DFT results

According to DFT (r2SCAN), MoSrSiO6 (Pc) has a heat of formation of -2.72 eV/atom.
According to DFT (r2SCAN), Tl2Cu2S3 (Pnma) has a heat of formation of -0.32 eV/atom.
According to r²SCAN+U, Fe2CaO4 (Cmcm) has a heat of formation of -2.17 eV/atom. When Fe2CaO4 (Pnma) is measured, the formation enthalpy is -363.37 kcal/mol (298 K).
According to DFT (r2SCAN), ZnCu2SiO4 (I-42m) has a heat of formation of -1.58 eV/atom.
According to rev-vdW-DF2, Pb3S2Se (C2/c) has a heat of formation of -0.66 eV/atom.
According to DFT (r2SCAN), Ni3BaO4 (Cmmm) has a heat of formation of -1.45 eV/atom.
At the r²SCAN+rVV10 level, Ag3RbCs2P2 (R-3m) shows a heat of formation of -0.38 eV/atom.
According to DFT (r2SCAN), Rh4VHf5 (P4/mmm) has a heat of formation of -0.74 eV/atom.
According to DFT (r2SCAN), KPaP2O8 (P-3) has a heat of formation of -2.85 eV/atom.
At the DFT (r2SCAN) level, a statistically disordered mixed crystal of Co2Fe0.25Ti0.75Ga (Fm-3m) shows a heat of formation of -0.42 eV/atom.
According to hybrid DFT (HSE06), ScGa3N4 (Cm) has a heat of formation of -0.80 eV/atom.
At the DFT (PBEsol) level, GaIn2Al2N5 (R-3m) shows a heat of formation of -0.38 eV/atom.